Within PET-OMat-S (machine-learned potential), Pt substituting for Li in LiSr2SiO4F (P21/m) (1 of 4 replaced) is found to have an energy of substitution of 6.1 eV. Within r²SCAN with spin–orbit coupling, holes in LaSeF (P63/mmc) is found to have a S at carrier concentration 1e+18 cm⁻³ and T = 900 K of 680 uV/K, a S at carrier concentration 1e+19 cm⁻³ and T = 900 K of 483 uV/K, a S at carrier concentration 1e+20 cm⁻³ and T = 900 K of 289 uV/K and a S at carrier concentration 1e+21 cm⁻³ and T = 900 K of 125 uV/K.